With DFT-r2SCAN, we obtain for Sc3Ni4As4 (Immm) a shear modulus of elasticity of 73 GPa and a Young's modulus of 187 GPa. With r2SCAN+rVV10, we obtain for BaLaCuS3 (Pnma) an occupation n_5p per Ba atom of 6.0, a Ba 5p-band center vs. VBM (occupied states) of -12.56 eV, an occupation n_5d per La atom of 1.9, an occupation n_4f per La atom of 0.2, a La 4f-band center vs. VBM (occupied states) of -1.54 eV and an occupation n_3d per Cu atom of 9.8. Calculations on W3MoSi8 (Cmmm) (+3.6% biaxial strain in the (010) plane, other dimensions held) with DFT-PBEsol yield a D(E) averaged from about 0.4 eV below to about 0.4 eV above EF of 0.146 states/eV per atom, an energy difference ΔE with respect to the unstrained lattice of 54.68 meV/atom and a mean in-plane stress σ∥ (positive = tensile) of 16.86 GPa. With DFT-r2SCAN, we obtain for a (010)-oriented NaAl4W3Re4O27 surface (Pmc2_1) a surface energy of 1.08 J/m2. With r2SCAN+rVV10, we obtain for Na3AmCl6 (R3) a mean Bader charge on sodium atoms of 0.88 e, a mean Bader charge on americium atoms of 2.02 e and a mean Bader charge on chlorine atoms of -0.78 e. With r2SCAN+rVV10, we obtain for HfN(100) (Fm-3m) on BeO(11-20) (P6_3mc) a closest atomic contact across the interface of 1.85 Å and a potential step due to the interface dipole of -0.944 eV. With DFT-r2SCAN, we obtain for RbH4Cl (Pmmn) an abs(CQ) for Cl of 0.110 MHz and a highest zero-field quadrupole resonance frequency of the Cl nuclei of 0.058 MHz. With HSE06+SOC, we obtain for electron transport in BiRe2O6 (C2/c) a peak τ-scaled power factor σS²/τ at 300 K of 1.1 ×10¹⁰ W/(m K² s), a peak τ-scaled power factor σS²/τ at 600 K of 1.5 ×10¹⁰ W/(m K² s) and a peak τ-scaled power factor σS²/τ at 900 K of 0.54 ×10¹⁰ W/(m K² s). Calculations on Ga4BrCl3 (Cm) with HSE06+D3(BJ) (remark: doubtful: it relaxed to a cell whose proportions differ from the given one's by over 8%) yield an average volume per atom of 25.9 Å³/atom. Calculations on KTcO3 (Pm-3m) (bands: r2scan, kelvin: 600) with r2SCAN+DMFT on the frontier bands at 600 K, paramagnetic yield a PM-phase bandgap Eg with the frontier bands treated in DMFT of 0.0 eV, a mass enhancement from frontier-band DMFT of 1.5, an electronic specific heat coefficient per formula unit (frontier-band DMFT) of 6.3 mJ/(mol K²) and a persistent local magnetic moment along one axis in the paramagnetic state (frontier-band DMFT) of 0.4 μ_B. With DFT-r2SCAN, we obtain for La3Pt4Zn7 (Immm) an average volume per atom of 19.2 Å³/atom. With DFT-r2SCAN, we obtain for a (010)-oriented TiNb2Mo3 surface (Amm2) (4.6 Å slab) a WF of 4.47 eV.